Computed values

[rSCAN] tin dioxide [Pbca, No. 61]: cell volume = 301.6 Å³, number of atoms in the cell = 24, volume per atom = 12.57 Å³
[DFT-PBEsol] Ir3Ni2Cu [P4mm, No. 99]: unit cell volume = 75.18 Å³, number of atoms in the cell = 6, volume per atom = 12.53 Å³
[DFT-r2SCAN] HfRh [Immm, No. 71]: unit cell volume = 210.8 Å³, number of atoms in the cell = 12, volume per atom = 17.57 Å³
[DFT-r2SCAN] Ca2MgPd3Ge4 [P-4m2, No. 115]: unit cell volume = 193.5 Å³, number of formula units Z = 1
[PET-MAD-S 1.6 (machine-learned potential)] ordered PbTe0.5S0.5 [R-3m, No. 166]: volume of the conventional unit cell (hexagonal axes, 12 atoms) = 369.3 Å³
[PET-OMat-S (machine-learned potential)] VMoIrAu [Pmmm]: unit cell volume (Z = 1) = 60.08 Å³
[HSE06+D3] antimony trifluoride [Ama2, No. 40] (remark: doubtful: two programs disagree under rev-vdW-DF2): cell volume V (Z = 4) = 264.0 Å³, volume per atom = 16.50 Å³
[DFT-PBE] Li2PtH4 [I4/mmm]: cell volume (14 atoms) = 133.5 Å³
[DFT-r2SCAN] Ti6RuAs [Pm-3, No. 200]: cell volume (Z = 1) = 125.9 Å³
[DFT-r2SCAN] V2MoTc [Fm-3m, No. 225]: unit cell volume (Z = 4) = 222.7 Å³
[MACE-MPA-0 (machine-learned potential)] Ba3Ti2SnO9 [Pmm2, No. 25]: conventional cell volume (Z = 1) = 207.2 Å³
[DFT-PBEsol] LaNb2Ru3 [P4/mmm, No. 123]: cell volume V (Z = 1) = 104.9 Å³